Simulation summary

With ensemble Monte Carlo (on r²SCAN's valleys corrected by HSE06), we obtain for Be5ZnAs2Se3 [Imm2] (bands: hse06, direction: fastest, kelvin: 300, field: 100, length: 50) a drift velocity of electrons at 100 kV/cm of 1.67 10⁷ cm/s, a mean energy of electrons at 100 kV/cm of 0.109 eV, a mean velocity of electrons over their first 50 nm at 100 kV/cm of 1.62 10⁷ cm/s and an electron mobility along the field by Monte Carlo of 360 cm²/(V s). With ensemble Monte Carlo (on r²SCAN's valleys corrected by HSE06), we obtain for BeB2Se4 [I-4] (bands: hse06, direction: fastest, kelvin: 300, field: 100, length: 50) a drift velocity of electrons at 100 kV/cm of 0.82 10⁷ cm/s, a mean energy of electrons at 100 kV/cm of 0.106 eV, a mean velocity of electrons over their first 50 nm at 100 kV/cm of 0.77 10⁷ cm/s and an electron mobility along the field by Monte Carlo of 270 cm²/(V s).